First-principles data

BiSn3Pt4Sr2 (P-4m2) / r2SCAN / colour CIELAB (L*): 81 / colour CIELAB (a*): -1 / colour CIELAB (b*): 13 / colour CIELAB (C*): 13
ZnAu3La2Si4 (P-4m2) / r2SCAN / shear modulus: 42.8 GPa / Young's modulus: 114 GPa / Poisson ratio: 0.33 / density: 8.92 g/cm³ / hydrostatic bulk modulus: 110 GPa / universal anisotropy index: 0.10
Sr2AgAu3Sn4 (P-4m2) / r2SCAN / resistivity times mean free path along worst axis: 22.5 ×10⁻¹⁶ Ω m²
VCu3SeS3 (R3m) / r2SCAN / static permittivity: 7